DFT results

| Crystal | Symmetry | Case | Functional | Remark | Result |
|---|---|---|---|---|---|
| Ba8AgGa2 | #12 | - | r2SCAN | - | formation enthalpy -0.22 eV/atom |
| In2NpBr4F2 | #12 | - | r²SCAN+rVV10 | - | saturation magnetization 0.14 T |
| BaAuGa | #187 | - | r2SCAN | - | average Ba Bader charge 1.28 e; average Au Bader charge -1.11 e; average Ga Bader charge -0.17 e |
| Li6OCl4 | R-3c | - | r2SCAN | - | energy above the convex hull 48 meV atom⁻¹; cohesive energy (E_coh) 3.59 eV/atom; crystallographic density D_x 1.99 g cm⁻³ |
| W2Ru5Ir | #38 | - | r2SCAN | - | shear modulus G 195 GPa; Young modulus 492 GPa; Poisson's ratio 0.26; crystallographic density D_x 15.7 g cm⁻³; bulk modulus B 343 GPa; universal elastic anisotropy index 0.03 |
| BaCa2PuCl8 | #10 | - | r²SCAN+rVV10 | - | nearest-neighbour bond length d(Ca–Cl) 2.70 Å; nearest-neighbour bond length d(Pu–Cl) 2.83 Å; nearest-neighbour bond length d(Ba–Cl) 3.02 Å |
| LiAlP4O12 | #60 | - | r2SCAN | - | m_e*[010] 0.54 mₑ; electron effective mass along a 0.54 mₑ; m_e* along c 0.61 mₑ |
| RbLiSnO2 | C2/m | - | r²SCAN+rVV10 shifted to the HSE06 gap | - | refractive index at 589 nm normal to the ab plane 1.94; refractive index n_a at 589 nm 2.04; refractive index for 589 nm light polarised parallel to the b-axis 2.21 |
| cadmium silicon phosphide chalcopyrite | - | cobalt incorporated on the cadmium sublattice (Co_{Cd}) | r²SCAN with HSE06 band edges | - | emission FWHM at room temperature for hole capture in charge state -1 0.25 eV |
| tetragonal SiS2 | I-42d | - | PBEsol+D3(BJ) | - | calculated band gap 3.04 eV |
| MgCd2Te3 | #9 | missing tellurium atom (v_{Te}), lattice site 4a (0.37 0.08 0.12), growth environment most favourable for its incorporation | r²SCAN+rVV10 with HSE06 band edges | further charges may be stable | formation energy with the Fermi level at midgap 2.04 eV |
| KAsS3 | #4 | - | r²SCAN+rVV10 | - | energy above the convex hull 0.0 meV atom⁻¹; cohesive energy (E_coh) 3.27 eV/atom; crystallographic density D_x 2.69 g cm⁻³ |
| MnGe2 | #12 | - | PBEsol | - | Mn-site bond length averaged over the 11 nearest neighbours 2.607 Å |
| Mg2CuAu9 | #123 | - | r2SCAN | - | plasma energy ħω_p 7.29 eV; root-mean-square Fermi velocity 10.8 ×10⁵ m/s; ρλ 10.3 ×10⁻¹⁶ Ω m²; lowest Drude plasma frequency 7.26 eV; ω_p,max 7.37 eV; electrical resistivity times electron mean free path (ρ·λ) for transport along the best axis 10.3 ×10⁻¹⁶ Ω m² |
| C15H16N2O4 | #2 | - | HSE06 | - | calculated band gap 3.60 eV |
| Sc2Ni6P5 | #139 | - | r2SCAN | - | calculated band gap 0.00 eV |
| Li2(BF4)F | #141 | - | r2SCAN | - | energy above the convex hull 29 meV atom⁻¹; cohesive energy (E_coh) 4.86 eV/atom; crystallographic density D_x 2.51 g cm⁻³ |
| MnTaN | #129 | j: 1.0, double counting: following, bands: r2scan, kelvin: 600 | r²SCAN+DMFT at 600 K with J = 1 eV, paramagnetic | - | DMFT gap in the paramagnetic phase 0.0 eV; max. local √⟨m_z²⟩ (DMFT) 2.78 Bohr magnetons |
| Sr4MgFe3O12 | #229 | - | r²SCAN+U | - | nearest-neighbour bond length d(Fe–O) 1.82 Å; nearest-neighbour bond length d(Mg–O) 2.04 Å; nearest-neighbour bond length d(Sr–O) 2.73 Å |
| Y4CoPd3 | P4/mmm | - | r2SCAN | - | Fermi-level DOS projected onto Y 4d orbitals (per eV per Y atom) 0.62; Fermi-level DOS projected onto Co 3d orbitals (per eV per Co atom) 0.29; Fermi-level DOS projected onto Pd 4d orbitals (per eV per Pd atom) 0.18 |
| Lu6Se5 | #12 | ε_biax = -1.6% in the (001) plane | PET-OMat-S (machine-learned potential) | - | atomic volume 23.3 Å³/atom |
| Ni2In-type calcium hydride | - | - | r2SCAN | - | nearest-neighbour bond length d(Ca–H) 2.19 Å |
| KHgSbBr6 | P312 | - | r²SCAN+rVV10 | - | number of electrons in occupied 3p states per K atom 6.0; occupied K 3p band centre relative to the VBM -12.46 eV; number of electrons in occupied 5d states per Hg atom 10; occupied Hg 5d band centre relative to the VBM -5.87 eV; number of electrons in occupied 5s states per Sb atom 2.0; occupied Sb 5s band centre relative to the VBM -7.43 eV |
| K4AuI2Cl | #74 | - | HSE06 | - | calculated band gap 3.73 eV |
| Na2CdOsO6 | P21/c | - | r2SCAN | - | nearest-neighbour bond length d(Os–O) 1.84 Å; nearest-neighbour bond length d(Cd–O) 2.25 Å; nearest-neighbour bond length d(Na–O) 2.32 Å |
| Sr2Sn2Bi | #65 | - | PBEsol | - | formation enthalpy -0.65 eV/atom |
| gamma-tungsten oxide (W18O49) | - | ε_biax = +0.75% in the (001) plane | BLYP | - | electronic density of states near the Fermi level (within about 0.4 eV) 0.188 states/eV per atom |
| ThPuS4 | #123 | - | r2SCAN | - | formation enthalpy -2.05 eV/atom |
| Ta2Ni5 | Ibam | - | r2SCAN | - | imaginary part of the interband dielectric function at 3 eV 21; imaginary part of the interband dielectric function at 5 eV 10 |
| BiNiSbO6 | #102 | - | r²SCAN+U | - | average atomic basin volume of bismuth from Bader analysis 12.5 Å³; average atomic basin volume of nickel from Bader analysis 8.8 Å³; average atomic basin volume of antimony from Bader analysis 9.1 Å³; average atomic basin volume of oxygen from Bader analysis 12.8 Å³ |
| CuGeF6 | #2 | temp. 600 K | r2SCAN | - | median speed of heat-carrying phonons along the lowest-κ direction 1.8 km s⁻¹; median lifetime of heat-carrying phonons along the direction of lowest thermal conductivity 2.2 ps |
| Mn3Pt | #194 | - | r²SCAN+DMFT at 600 K with a fixed double counting | - | magnetic-ion contribution to the states at the poorer edge of the DMFT gap (0 if there is no gap or a wide band sets it) 0.00 % |